Computed values

## In2Se in Pnnm
GGA-PBEsol results
volume of the conventional unit cell: 657.1 Å³
number of formula units Z: 8